Computed values

SrCaTeSe in R3m / r2SCAN+rVV10 / electron effective mass for density of states calculations: 0.97 mₑ / effective density of states in the conduction band at room temperature: 2.4e+19 per cm³ / energy separation to the next conduction band: 2.17 eV / hole effective mass m_h*: 0.66 mₑ / m_h* (DOS): 1.0 mₑ / effective density of states in the valence band at room temperature: 2.7e+19 per cm³
Nb2TeO8 in C2/m / r2SCAN / electron effective mass for density of states calculations: 0.84 mₑ / effective density of states in the conduction band at room temperature: 1.9e+19 per cm³ / energy separation to the next conduction band: 1.87 eV / hole effective mass m_h*: 5.4 mₑ / m_h* (DOS): 9.3 mₑ / effective density of states in the valence band at room temperature: 7.1e+20 per cm³
K2Ca(CO3)2 in R-3m / r2SCAN / electron effective mass for density of states calculations: 0.85 mₑ / effective density of states in the conduction band at room temperature: 2e+19 per cm³ / energy separation to the next conduction band: 0.18 eV / hole effective mass m_h*: 2.5 mₑ / m_h* (DOS): 3.2 mₑ / effective density of states in the valence band at room temperature: 1.5e+20 per cm³
KLi2BO3 in Pnma / r2SCAN / electron effective mass for density of states calculations: 0.58 mₑ / effective density of states in the conduction band at room temperature: 1.1e+19 per cm³ / energy separation to the next conduction band: 1.82 eV / hole effective mass m_h*: 9.1 mₑ / m_h* (DOS): 15 mₑ / effective density of states in the valence band at room temperature: 1.5e+21 per cm³
Al3BC3 in P63/mmc / r2SCAN / electron effective mass for density of states calculations: 1.4 mₑ / effective density of states in the conduction band at room temperature: 4.2e+19 per cm³ / energy separation to the next conduction band: 0.23 eV / hole effective mass m_h*: 1.3 mₑ / m_h* (DOS): 2.7 mₑ / effective density of states in the valence band at room temperature: 1.1e+20 per cm³
Pt2Sc2O7 in Fd-3m / r2SCAN / electron effective mass for density of states calculations: 1.8 mₑ / effective density of states in the conduction band at room temperature: 6e+19 per cm³ / energy separation to the next conduction band: 0.00 eV / hole effective mass m_h*: 1.9 mₑ / m_h* (DOS): 5.8 mₑ / effective density of states in the valence band at room temperature: 3.5e+20 per cm³
CaBi2F8 in I4/mmm / r2SCAN / electron effective mass for density of states calculations: 0.56 mₑ / effective density of states in the conduction band at room temperature: 1e+19 per cm³ / energy separation to the next conduction band: 1.89 eV / hole effective mass m_h*: 3.3 mₑ / m_h* (DOS): 7.0 mₑ / effective density of states in the valence band at room temperature: 4.6e+20 per cm³
BaFe2Se3 in Pm / r2SCAN+rVV10 / electron effective mass for density of states calculations: 6.1 mₑ / effective density of states in the conduction band at room temperature: 3.8e+20 per cm³ / energy offset of the next same-spin conduction band: 0.01 eV / hole effective mass m_h*: 1.3 mₑ / m_h* (DOS): 3.9 mₑ / effective density of states in the valence band at room temperature: 1.9e+20 per cm³